DFT results

monoclinic In4P2AsSb in Pm; r2SCAN; unit cell volume: 229.9 Å³; number of atoms in the cell: 8; volume per atom: 28.73 Å³
monoclinic Zn3Mn3(AsO4)4 in P2_1/c; r2SCAN+U; cell volume (Z = 2): 667.2 Å³; volume per atom: 12.83 Å³
orthorhombic Ca2MgSbAs in Cmc2_1; PBEsol; cell volume: 526.3 Å³; number of atoms in the cell: 20; volume per atom: 26.31 Å³
hexagonal Hf4NiB in P-6; r2SCAN; cell volume (Z = 3): 306.7 Å³